[r2SCAN+rVV10] SrZnO2(001) covered by InGaO3(10-10), coincidence cell 3: work of separation = 1.72 J/m², shortest distance across = 1.83 Å, interface dipole = 0.612 eV
[r2SCAN+rVV10] Fm-3m PbS(100) on P63/mmc InGaO3(11-20): work of separation = 1.38 J/m², shortest distance across = 2.42 Å, interface dipole = -0.199 eV
[r2SCAN+rVV10] Li(110) on top of B-terminated HfB2(0001): work of separation = 4.49 J/m², work of adhesion (at most twice the metal's surface energy) = 1.10 J/m², contact angle = 0 degrees, spacing = 1.46 Å
[r2SCAN+rVV10] GaAs(110) covered by YGa2(10-11) (remark: this method failed a lab check: work of separation): work of separation = 1.40 J/m²
[r2SCAN+rVV10] Im-3m Li(110) on Pnma PtSi(011): work of separation = 2.33 J/m², shortest distance across = 2.48 Å, contact potential = -1.70 eV
[r2SCAN+rVV10] MgH2(100) covered by ScAl3(100) (remark: this method failed a lab check: work of separation): work of separation = 0.99 J/m²
[r2SCAN+rVV10] Ni(001) on top of TiO2-terminated SrTiO3(001) (remark: this method failed a lab check: a work of adhesion's change between two substrates): work of separation = 1.89 J/m², work of adhesion (at most twice the metal's surface energy) = 1.89 J/m², contact angle = 111 degrees
[r2SCAN+rVV10] CaMg2Sb2(0001) covered by YB6(110) (remark: this method failed a lab check: work of separation): work of separation = 1.54 J/m²
[r2SCAN+rVV10] Fd-3m HfW2(100) on P-3m1 CaI2(0001) (remark: this method failed a lab check: work of separation): work of separation = 0.616 J/m²
[r2SCAN+rVV10] HfSi(110) covered by Sm(0001): work of separation = 2.52 J/m², shortest distance across = 2.80 Å, contact potential = -0.406 eV
[r2SCAN+rVV10] Fm-3m LiCl(100) on Fm-3m Mg2Ge(110): work of separation = 0.322 J/m², shortest distance across = 2.50 Å, interface dipole = -0.897 eV
[r2SCAN+rVV10] RuSb2(010) covered by ZnTe(110): work of separation = 0.988 J/m², shortest distance across = 2.62 Å, interface dipole = 0.00578 eV
[r2SCAN+rVV10] CoAl(110) on top of KCl(110) (remark: this method failed a lab check: a work of adhesion's change between two substrates): work of separation = 0.38 J/m², work of adhesion (at most twice the metal's surface energy) = 0.38 J/m², contact angle = 149 degrees
[r2SCAN+rVV10] Si(100) covered by SrO(100): work of separation = 0.874 J/m², shortest distance across = 1.67 Å, interface dipole = -3.04 eV
[r2SCAN+rVV10] Li2AgSb(110) covered by Mo2N(101) (remark: this method failed a lab check: work of separation): work of separation = 2.33 J/m²
[r2SCAN+rVV10] LaRu2(100) covered by TiAl(001): work of separation = 4.54 J/m², shortest distance across = 2.43 Å, contact potential = 0.93 eV